At the r²SCAN level, Y2Pd4SnGe3 in P-4m2 shows a states at the Fermi level per eV per atom of its element (Y 4d) of 0.78, a states at the Fermi level per eV per atom of its element (Pd 4d) of 0.32, a states at the Fermi level per eV per atom of its element (Sn 5s) of 0.086, a states at the Fermi level per eV per atom of its element (Sn 5p) of 0.31, a states at the Fermi level per eV per atom of its element (Ge 4s) of 0.055 and a states at the Fermi level per eV per atom of its element (Ge 4p) of 0.48.
According to r²SCAN, Sc2TaPt9 intermetallic in P4/mmm has an interband ε2 (0.5 eV) of 19, an interband ε2 (0.75 eV) of 20, an interband ε2 (1 eV) of 21, an interband ε2 (1.25 eV) of 28, an interband ε2 (1.5 eV) of 27 and an interband ε2 (2 eV) of 30.
At the r²SCAN level, barium cadmium technetium oxide (Ba3CdTc2O9) in P-3m1 shows a magnetic moment of 0.00 μB per atom.
At the r2SCAN+rVV10 shifted to the HSE06 gap level, C11H10N2O3 in P2_1/m shows a refractive index at 589 nm (at 34° from a) of 1.49, a refractive index at 589 nm (along b) of 1.88 and a refractive index at 589 nm (at 37° from c) of 2.49.
At the r²SCAN level, BaSrCa2Au4 in R-3m shows a reflectance (450 nm) of 32 %, a reflectance (550 nm) of 49 %, a reflectance (633 nm) of 61 % and a reflectance (650 nm) of 64 %.
According to HISS+SOC, TiNbAl6 intermetallic in Cmmm has a calculated band gap of 0.00 eV.
At the r2SCAN+rVV10 with HSE06 band edges level, Sn at the Bi position (SnBi) in bismuth magnesium selenide (Bi2MgSe4) in R-3m (remark: further charges may be stable) shows a transition level above valence band (+1/-1) of 0.44 eV and a transition level below conduction band (+1/-1) of 0.76 eV.
According to r2SCAN+U, RbNi(CO3)2 in C2/c has a magnetic moment of 0.00 μB per atom.